When monoclinic Cd3PBrI2 [Pm] is calculated with AM05, the volume of the unit cell is 249.8 Å³, the number of atoms in the cell is 7 and the volume per atom is 35.68 Å³. When rhombohedral Ni3Zn3Si [R-3m] is calculated with HSE06, the cell volume (hexagonal axes) is 268.7 Å³ and the number of formula units Z is 3. We ran PBEsol on BaYbCu2Se2F2 [P4mm] and found that its unit cell volume is 138.0 Å³ and its number of formula units Z is 1. When rhombohedral LaPb2TaO6 [R-3] is calculated with PBE, the volume of the unit cell (hexagonal axes) is 477.7 Å³ and the number of atoms in the cell is 30.